First-principles data

We ran r²SCAN on Mg2Si [Pnma, #62] (+0.8% [001] uniaxial strain) and found that its longest Si–neighbour distance in the first coordination sphere is 3.076 Å and its mean lateral strain ε_lat is -0.163 %.